| Formula | Space group | Case | Functional | Remark | Result |
|---|---|---|---|---|---|
| Nb1 S3 | P21/c, #14 | substitutional P impurity at the S site, crystallographic site 4e at (0.13, 0.07, 0.92), synthesis conditions most favoring the defect | r²SCAN+rVV10 with HSE06 band edges | - | defect formation enthalpy with the Fermi energy at midgap 1.18 eV |
| As1 Cd1 Ge1 P1 | Cc, #9 | substitutional Sb impurity at the Ge site | r²SCAN with HSE06 band edges | - | charge-state transition level (+/0) referenced to the VBM 1.02 eV; charge-state transition level (+/0) under the CBM 0.01 eV |
| C10H13BrN2O4 | P21, #4 | - | r²SCAN+rVV10 shifted to the HSE06 gap | - | 589 nm refractive index along an indicatrix axis inclined at 32° to a 1.67; refractive index n along [010] at λ = 589 nm 1.72; index of refraction at 589 nm for light polarized 25° from the c-axis 1.94 |
| α-CsHF2 | - | - | r²SCAN | without LO-TO splitting | highest optical phonon frequency at Γ 1344 cm⁻¹ |
| Fe1 Ga1 La4 | P-1, #2 | - | r²SCAN | - | calculated Eg 0.00 eV |
| Ba4 Bi2 O1 | P21/m, #11 | - | HSE06 + SOC | - | S (undoped, third-best conducting axis, 600 K) 164 μV K⁻¹; S (undoped, third-best conducting axis, 900 K) 152 μV K⁻¹ |
| C3 Mg2 N6 Zn1 | C2/m, #12 | at a pressure of 8 GPa | r²SCAN | - | volume 9.9 Å^3/atom |
| Ge1 S6 Sn4 | Cc, #9 | - | r²SCAN+rVV10 | - | sulfur 3p occupation number per atom 4.6; DOS-weighted average of E − E_VBM over occupied S 3p states -3.03 eV |
| Ga1 Mg1 O4 Rh1 | P4122, #91 | - | r²SCAN | - | Ga quadrupolar coupling magnitude 6.93 MHz; highest Ga NQR frequency 3.53 MHz; main component Vzz of the EFG tensor at Rh 0.61 ×10²¹ V/m²; Rh quadrupolar asymmetry parameter ηQ 0.99 |
| Ce7 Ni3 | P63mc, #186 | - | vdW-DF-cx | it relaxed far from the starting structure | C33 95.7 GPa; C44 17.0 GPa; C66 15.3 GPa |
| Ba2Pd3Ge5 | Ibam | - | r²SCAN | - | 5d-projected local density of states at the Fermi level per eV per barium atom 0.42; 4d-projected local density of states at the Fermi level per eV per palladium atom 0.30; 4s-projected local density of states at the Fermi level per eV per germanium atom 0.068; 4p-projected local density of states at the Fermi level per eV per germanium atom 0.44 |
| orthorhombic CaBi2Ta2O9 | - | Bi-on-Ca antisite, in the growth regime where the defect forms most readily | r²SCAN with HSE06 band edges | further charges may be stable | formation energy at the VBM for charge state +1 -2.58 eV |
| Br2 Cl4 K2 Mn1 | I4/mmm, #139 | substitutional In impurity at the Mn site, sublattice concentration 1/4 | r²SCAN | - | a 7.104 Å; c 9.842 Å; mean dopant–neighbour distance over the 6 closest atoms 2.564 Å; relative variation of the volume per atom 1.890 % |
| zincblende BN | - | C-O pair (C_B–O_N) | HSE | - | magnetic moment (q = +2) 0 μB; magnetic moment (q = +1) 1 μB; magnetic moment (q = 0) 0 μB; magnetic moment (q = -1) 1 μB |
| Ni2GaO4 | Fd-3m | (100) surface, ending in half a plane of Ga over Ni2O4 | r²SCAN | - | averaged surface energy E_surf 1.29 J m-2; directionally averaged mean tensile surface stress f 0.3 N/m |
| Mg1 Na1 P1 | P4/nmm, #129 | - | r²SCAN + SOC | - | valence-band spin-splitting energy 0.00 meV; valence-band spin-splitting constant 0.00 eV Å; spin splitting of the conduction band 0.00 meV; SOC-induced spin-splitting parameter α (conduction band) 0.00 eV Å |
| Ca2 Ga1 In3 Zn4 | P-4m2, #115 | - | r²SCAN | - | main component Vzz of the EFG tensor at Ca 1.18 ×10²¹ V/m²; Ca quadrupolar asymmetry parameter ηQ 0.09; Ca quadrupolar coupling magnitude 1.16 MHz; highest Ca NQR frequency 0.248 MHz; main component Vzz of the EFG tensor at Ga -4.30 ×10²¹ V/m²; Ga quadrupolar asymmetry parameter ηQ 0.00 |
| Co1 Fe6 Ge1 | R-3m, #166 | - | r²SCAN + SOC | - | magnetocrystalline anisotropy constant 0.74 MJ/m³; magnetocrystalline anisotropy (MCA) 0.063 meV per magnetic atom; magnetic anisotropy field HK 0.85 T; magnetic hardness parameter 0.44; upper limit of the energy product 905 kJ/m³; total spin magnetisation (μ₀M_spin) 2.19 T |
| LiMo3O4(PO4)3 | P-1 | - | r²SCAN+U | - | shortest P–O distance 1.52 Å; shortest Mo–O distance 1.67 Å; shortest Li–O distance 2.14 Å |
| Mo1 Pd4 | I4/m, #87 | - | r²SCAN | - | temperature coefficient of resistivity at 300 K 0.36 % per K; electrical resistivity at 77 K 3.8 μΩ cm; lowest 8 nm nanowire resistivity among the three axes at 300 K 39 μΩ cm; current-weighted carrier mean free path ℓ (300 K) 5.2 nm; Drude relaxation time at 300 K 11 fs; electron thermal conductivity ke at 300 K (WF law) 29 W/(m·K) |
| Pm-3m ScF3(100) on P42/mbc PdSe(001) | - | - | r²SCAN+rVV10 | - | W_sep 0.36 J m-2; d_min (film–substrate) 2.23 Å; interfacial dipole 0.21 eV |
| BaRhGe3 | I4mm | - | r²SCAN | - | barium 5p occupation number per atom 5.9; DOS-weighted average of E − EF over occupied Ba 5p states -13.08 eV; rhodium 4d occupation number per atom 8.5; DOS-weighted average of E − EF over occupied Rh 4d states -2.51 eV; germanium 4s occupation number per atom 1.6; DOS-weighted average of E − EF over occupied Ge 4s states -8.15 eV |
| Ce1 Li4 Np3 S8 | R-3m, #166 | - | r²SCAN | - | splitting between the top valence band and the next same-spin band 0.00 eV; energy separation between the spin-up and spin-down valence-band maxima 0.05 eV |
| Bi1 In1 Pd2 Zr2 | I-42d, #122 | - | r²SCAN | - | electron effective mass m* 0.60 m₀ |
| HfSnS2Se2 | Cm | - | HSE06+D3(BJ) | - | lowest q = 0 optical phonon frequency ν_opt (minus sign if imaginary) 50.65 cm⁻¹ |
| Bi1 Te3 Y1 | P21/m, #11 | - | r²SCAN+rVV10 | - | elastic stiffness C11 44.2 GPa; elastic stiffness C12 16.1 GPa; elastic stiffness C13 17.4 GPa; elastic stiffness C22 61.9 GPa; elastic stiffness C23 18.0 GPa; elastic stiffness C33 46.6 GPa |
| film of Al(111) on WSi-terminated W5Si3(110) | - | - | r²SCAN+rVV10 | this method failed its lab check | W_sep 3.37 J m-2; work of adhesion (limited to the metal's work of cohesion) 2.06 J m-2; Young contact angle θY 0 ° |
| As2 La2 Rh5 | P4/mmm, #123 | - | r²SCAN | - | width of the hyperbolic frequency range 0.00 eV; mean imaginary part of the interband dielectric function from 800 to 2500 nm 47 |
| B4 Co2 Mo1 | Immm, #71 | - | r²SCAN | - | formation energy from the elements -0.34 eV atom⁻¹ |
| P3 Ru1 | P-1, #2 | - | r²SCAN | - | shear modulus G 128 GPa; elastic modulus 308 GPa; Poisson's ratio σ 0.20; D_calc 5.26 g/cc; bulk modulus under hydrostatic loading 169 GPa; universal elastic anisotropy index 0.34 |
| S2 V1 | P-3m1, #164 | - | PBEsol+DMFT | - | largest screened d-shell local moment in the paramagnetic phase 0.347 μB; maximum equal-time d-shell moment 1.821 μB; ratio of the quasiparticle effective mass to the band mass 1.352 |
| Au2 F12 Sr1 | P-4m2, #115 | n-type conduction | HSE06 + SOC | - | peak relaxation-time-normalized power factor at 300 K 10 ×10¹⁰ W/(m K² s); peak relaxation-time-normalized power factor at 600 K 20 ×10¹⁰ W/(m K² s); peak relaxation-time-normalized power factor at 900 K 22 ×10¹⁰ W/(m K² s) |